monoclinic MgSc2ZrO6 (P21/c)
functional: MACE-MPA-0 (machine-learned potential)
unit cell volume: 228.8 Å³
number of formula units Z: 2

trigonal RbKOsF6 (P312)
functional: r2SCAN
unit cell volume (Z = 1): 183.1 Å³

β-K2SO4-type thallous selenate
functional: r2SCAN
unit cell volume: 529.2 Å³
number of atoms in the cell: 28

Zr4C2Se (R-3m)
functional: r2SCAN
unit cell volume (hexagonal axes): 356.2 Å³
number of formula units Z: 3

monoclinic Au3CuSn4 (P2/m)
functional: r2SCAN
unit cell volume (8 atoms): 175.5 Å³

orthorhombic TaWNi2B2 (Pmn21)
functional: r2SCAN
unit cell volume (Z = 2): 126.1 Å³

orthorhombic CuF4 (Cmce)
functional: r2SCAN
unit cell volume: 231.8 Å³
number of atoms in the cell: 20
volume per atom: 11.59 Å³

orthorhombic Ge3Sn2SeTe4 (Imm2)
functional: r2SCAN
unit cell volume: 581.0 Å³
number of formula units Z: 2

K2PtCl6-type rubidium hexachlorotellurate(IV)
functional: vdW-DF2
unit cell volume (Z = 4): 1148 Å³
volume per atom: 31.88 Å³

Ti4NiCu (P4/mmm)
functional: LDA
unit cell volume (6 atoms): 83.94 Å³

triclinic BiPt2O4 (P-1)
functional: r2SCAN
unit cell volume (14 atoms): 184.1 Å³

monoclinic Rb2Li4Zn2Te7 (P2/m)
functional: r²SCAN+rVV10
unit cell volume (Z = 1): 446.7 Å³

monoclinic Pb5S2I6 (C2/m)
functional: BEEF-vdW
unit cell volume (26 atoms): 1039 Å³

tetragonal TiPd (P4/nmm)
functional: EAM (force field)
unit cell volume: 66.74 Å³
number of atoms in the cell: 4
volume per atom: 16.69 Å³

Hf2Be4O (P-6m2)
functional: r2SCAN
unit cell volume (7 atoms): 82.32 Å³
volume per atom: 11.76 Å³

orthorhombic PuOsB4 (Cmmm)
functional: CHGNet 0.3.0 (machine-learned potential)
remark: not the ground state
unit cell volume: 247.2 Å³
number of atoms in the cell: 24
volume per atom: 10.30 Å³